Simulation summary

compound & symmetry & case & functional & remark & result \\
\hline
Sr2Zn3AlSi4 & P-4m2, tetragonal & - & DFT-r2SCAN & - & reflectance at 450 nm 53 %; reflectance at 550 nm 48 %; reflectance at 633 nm 46 %; reflectance at 650 nm 46 % \\
Rb2Co3S4 & Ibam, orthorhombic & - & DFT-r2SCAN & - & pressure coefficient of the band gap dE_g/dP -59.4 meV/GPa; calculated dE_g/d ln V 1.99 eV; calculated dE_g^dir/d ln V 1.81 eV; fractional change in magnetic moment per fractional change in volume 0.32; bulk modulus 33.6 GPa \\
AgCoF4 & P21/c, monoclinic & - & r2SCAN+U & - & formation energy relative to the convex hull 0.0 meV/atom; ρ_calc 5.34 g/cm3 \\
U(PO4)F2 & Pmmn, orthorhombic & - & r2SCAN+rVV10 shifted to the HSE06 gap & - & refractive index extrapolated to infinite wavelength 1.62; high-frequency dielectric constant ε∞ 2.62; n at 589 nm 1.64; birefringence Δn at long wavelengths 0.010; birefringence at 589 nm 0.012; reciprocal dispersive power 43 \\
silver tetrafluoroaurate (AgAuF4) & I4/mcm, tetragonal & gold-on-silver antisite, in the growth that favours it most & r2SCAN with HSE06 band edges & further charges may be stable & E_form at the VBM (q = 0) 0.47 eV \\
Ti4Nb2Ga3C3 & C2/c, monoclinic & - & DFT-r2SCAN & - & number of electrons in occupied 3d states per Ti atom 2.8; barycentre of the filled part of the Ti 3d band referenced to the Fermi energy -2.42 eV; number of electrons in occupied 4d states per Nb atom 4.1; barycentre of the filled part of the Nb 4d band referenced to the Fermi energy -3.07 eV; number of electrons in occupied 4s states per Ga atom 1.2; barycentre of the filled part of the Ga 4s band referenced to the Fermi energy -6.09 eV \\
Co5(TeO3)4Br2 & C2/c, monoclinic & - & r2SCAN+U+rVV10 & - & average electron effective mass 12.00 m_e \\
Ba2GaAsO & P21/m, monoclinic & - & r2SCAN+rVV10 & - & magnitude of e²qQ/h at the As site 89.5 MHz; highest-frequency As NQR line 47.6 MHz; EFG tensor eigenvalue Vzz for O 4.74 ×10²¹ V/m²; asymmetry parameter of the electric field gradient at O 0.42; magnitude of e²qQ/h at the O site 2.94 MHz; highest-frequency O NQR line 0.853 MHz \\
SrCaZnSb2 & Cmc21, orthorhombic & at 300 K & r2SCAN+rVV10 & - & lattice component of thermal conductivity (κl) 1.8 W/m·K; isotopically pure κph 1.8 W/m·K; lattice thermal conductivity including grain-boundary scattering (100 nm grains) 1.4 W/m·K; lattice contribution to the thermal diffusivity 1.3 mm²/s; isochoric heat capacity per unit volume 1.37 MJ/(m³ K); heat-capacity-weighted anharmonic linewidth-to-frequency ratio in percent 1.8 \\
Pa2AmO7 & R-3m & - & r2SCAN shifted to the HSE06 gap & - & refractive index extrapolated to infinite wavelength 2.29; high-frequency dielectric constant ε∞ 5.26; n at 589 nm 2.41; birefringence Δn at long wavelengths 0.125; birefringence at 589 nm 0.165; photon energy hν at the 1 per micron onset of direct absorption 2.48 eV \\
Ca3NF3 & P21/m & - & DFT-PBEsol & - & bulk modulus 65 GPa \\
IrPSe & P213, cubic & - & DFT-HSE06 & - & calculated Eg (direct) 2.75 eV \\
Ca6Mg5Al & Immm, orthorhombic & - & DFT-r2SCAN & - & shortest Ca–Al bond length 3.30 Å; shortest Ca–Mg bond length 3.36 Å \\
Y2V2O7 & P-1 & - & r2SCAN+U & - & shear modulus μ 40 GPa; Young modulus 107 GPa \\
Sc4Rh5In & P4/mmm, tetragonal & neutral scandium-on-rhodium antisite (next to 8 Sc), 40-atom cell, from the pure elements & DFT-HSE06 & doubtful: it includes the strain energy of another functional's geometry & formation enthalpy 3.65 eV \\
Zr2MoAu & P4/mmm, tetragonal & - & PBEsol+DMFT & - & calculated bandgap energy 0.00 eV \\
CaAg2S4 & I41/a, tetragonal & - & r2SCAN+D3(BJ) & - & calculated smallest valence-to-conduction band gap at the same k-point 0.209 eV \\
Mg(VO)2(PO4)2·4H2O & I4/m, tetragonal & - & DFT-HSE06 & - & calculated Eg (direct) 4.04 eV \\
MgAlF5·2H2O & Imma & - & DFT-r2SCAN & - & Fröhlich coupling constant α for electrons 3.24; conduction-band polaron binding energy 248 meV; polaron mass for electrons 1.1 m_e; average longitudinal optical (LO) phonon energy 73 meV \\
Mn3NiIr12 & P4/mmm, tetragonal & - & DFT-r2SCAN & - & number of electrons in occupied 3d states per Mn atom 5.6; barycentre of the filled part of the Mn 3d band referenced to the Fermi energy -2.95 eV; number of electrons in occupied 3d states per Ni atom 8.7; barycentre of the filled part of the Ni 3d band referenced to the Fermi energy -2.60 eV; number of electrons in occupied 5d states per Ir atom 7.9; barycentre of the filled part of the Ir 5d band referenced to the Fermi energy -3.61 eV \\
BaErF5 & C2/c & - & DFT-HSE06 & 4f levels left out & calculated Eg (direct) 9.63 eV \\
Co5Pd & P-3m1, trigonal & - & PET-OMat-S (machine-learned potential) & - & ΔHf 0.07 eV/atom \\
K3PO3Se & P21/m, monoclinic & - & DFT-r2SCAN & - & me* (DOS) 0.42 m_e; conduction band effective density of states Nc at room temperature 6.9e+18 cm⁻³; E_CB2 − E_CB1 0.92 eV; hole effective mass mh* 9.6 m_e; hole density-of-states effective mass 10 m_e; NV (300 K) 8e+20 cm⁻³ \\
Re2O5(SO4)2 & Pba2 & - & r2SCAN+rVV10 shifted to the HSE06 gap & - & photon energy hν at the 1 per micron onset of direct absorption 3.99 eV; calculated energy difference ΔE (absorption onset minus band gap) 0.01 eV; photon energy hν at the 10 per micron onset of direct absorption 4.10 eV; α_dir(589 nm) 0.00 per μm; ideal PCE at 0.5 μm absorber thickness (direct transitions only) 0.0 % \\